First-principles data

formula	symmetry	functional	remark	result
Ba5Nb5O14	#10	DFT (r2SCAN)	the magnetic order is undecided	total magnetic moment per formula unit 0.40 μB
HfTa5N6	P-62m	DFT (r2SCAN)	-	magnetic moment per formula unit 0.00 μB
Mn8CN	#225	r²SCAN+SOC	another spin order may be lower	magnetic moment 28.18 μB/formula unit
BaMn2SbBi	#156	optB88-vdW	-	net magnetisation 0.01 μB per formula unit